Calculations on Rb3ErY2S6 in C2/m with HSE06 (remark: 4f levels left out) yield a calculated Eg of 3.25 eV.
Calculations on rhombohedral Mg2CdZnTe4 in R3m with r2SCAN yield a lowest optical phonon frequency at Γ (imaginary shown as negative) of 25.53 cm-1.
With HSE06, we obtain for 2H-LiTaSe2 a calculated Eg of 1.03 eV.
Calculations on orthorhombic Ca2AgAuAs2 in Pmmn with r2SCAN yield a magnetic moment per atom of 0.00 μ_B/atom.
With r2SCAN, we obtain for cubic Th3Ni3Sn4 in I-43d a density of states at the Fermi level of 1.08 per eV per atom.
With r2SCAN+U, we obtain for GaSnMoO6 in P42nm a square root of the per-axis mean-square displacement (MSD) of Ga at 298 K of 0.062 angstrom, a square root of the per-axis mean-square displacement (MSD) of Sn at 298 K of 0.055 angstrom, a square root of the per-axis mean-square displacement (MSD) of Mo at 298 K of 0.052 angstrom and a square root of the per-axis mean-square displacement (MSD) of O at 298 K of 0.070 angstrom.
Calculations on C15H15F3N2O2S in P-1 with r2SCAN+rVV10 yield a mean net atomic charge of C from Bader analysis of 0.36 e, a mean net atomic charge of H from Bader analysis of 0.12 e, a mean net atomic charge of O from Bader analysis of -1.20 e, a mean net atomic charge of N from Bader analysis of -1.30 e, a mean net atomic charge of S from Bader analysis of -0.06 e and a mean net atomic charge of F from Bader analysis of -0.68 e.
Calculations on orthorhombic NiPt in Pmc21 with r2SCAN yield a density of states at the Fermi level of 0.99 per eV per atom.